Task: estimate the MACE-MPA-0 (machine-learned potential) result for Pt5SiAs (space group P4/mmm).
Answer: wavenumber of the lowest-lying optical phonon at the Brillouin zone centre (negative if imaginary) -136.5 1/cm